At the r2SCAN meta-GGA level, Sr$_2$Pt$_4$ZnGe$_3$ (P-4m2, tetragonal) shows an ε″ (interband, 3 eV) of 8.6 and an ε″ (interband, 5 eV) of 5.5.
At the r2SCAN meta-GGA level, Mn (I-43m, cubic) shows an ε″ (interband, 0.5 eV) of 57, an ε″ (interband, 0.75 eV) of 49, an ε″ (interband, 1 eV) of 46, an ε″ (interband, 1.25 eV) of 37, an ε″ (interband, 1.5 eV) of 29 and an ε″ (interband, 2 eV) of 18.
At the r2SCAN meta-GGA level, Sc4Rh2Ir (R-3m) shows an ε″ (interband, 0.5 eV) of 48, an ε″ (interband, 0.75 eV) of 40, an ε″ (interband, 1 eV) of 29, an ε″ (interband, 1.25 eV) of 31, an ε″ (interband, 1.5 eV) of 29 and an ε″ (interband, 2 eV) of 16.
At the r2SCAN meta-GGA level, ordered PtGe$_{0.75}$Si$_{0.25}$ (Pm, monoclinic) shows an ε″ (interband, 0.5 eV) of 38, an ε″ (interband, 0.75 eV) of 31, an ε″ (interband, 1 eV) of 22, an ε″ (interband, 1.25 eV) of 16, an ε″ (interband, 1.5 eV) of 16 and an ε″ (interband, 2 eV) of 17.
According to r2SCAN meta-GGA, BaRuAsF (P4/nmm, tetragonal) has an ε″ (interband, 0.5 eV) of 1.0, an ε″ (interband, 0.75 eV) of 4.0, an ε″ (interband, 1 eV) of 3.5, an ε″ (interband, 1.25 eV) of 4.3, an ε″ (interband, 1.5 eV) of 5.7 and an ε″ (interband, 2 eV) of 21.
At the r2SCAN meta-GGA level, LaVON (P4/nmm) shows an ε″ (interband, 3 eV) of 3.3 and an ε″ (interband, 5 eV) of 3.8.
According to r²SCAN+rVV10, ErHCl (R-3m) has an ε″ (interband, 0.5 eV) of 2.3, an ε″ (interband, 0.75 eV) of 5.8, an ε″ (interband, 1 eV) of 4.7, an ε″ (interband, 1.25 eV) of 4.1, an ε″ (interband, 1.5 eV) of 3.8 and an ε″ (interband, 2 eV) of 5.0.
According to r²SCAN+U, BaLa$_2$Mn$_2$O$_7$ (I4/mmm, tetragonal) has an ε″ (interband, 0.5 eV) of 3.3, an ε″ (interband, 0.75 eV) of 4.2, an ε″ (interband, 1 eV) of 2.4, an ε″ (interband, 1.25 eV) of 6.4, an ε″ (interband, 1.5 eV) of 5.7 and an ε″ (interband, 2 eV) of 1.9.
According to r2SCAN meta-GGA, Sr$_2$Ag$_3$In$_6$ (P-62m, hexagonal) has an ε″ (interband, 3 eV) of 13 and an ε″ (interband, 5 eV) of 3.0.
At the r2SCAN meta-GGA level, V$_6$BC$_3$ (P2$_1$/m, monoclinic) shows an ε″ (interband, 0.5 eV) of 63, an ε″ (interband, 0.75 eV) of 50, an ε″ (interband, 1 eV) of 41, an ε″ (interband, 1.25 eV) of 36, an ε″ (interband, 1.5 eV) of 32 and an ε″ (interband, 2 eV) of 25.
According to r2SCAN meta-GGA, La$_4$RhSn (C2/c, monoclinic) has an ε″ (interband, 0.5 eV) of 58, an ε″ (interband, 0.75 eV) of 47, an ε″ (interband, 1 eV) of 37, an ε″ (interband, 1.25 eV) of 27, an ε″ (interband, 1.5 eV) of 23 and an ε″ (interband, 2 eV) of 21.
At the r2SCAN meta-GGA level, Hf$_4$GaC$_2$S (P-6m2, hexagonal) shows an ε″ (interband, 3 eV) of 11 and an ε″ (interband, 5 eV) of 8.0.